According to r2SCAN, NbW2C2 (R-3m) has a net magnetic moment of 0.00 μB per formula unit. According to r²SCAN+rVV10, PbSnTe2 (P4/mmm) has a net magnetic moment of 0.00 μB per formula unit.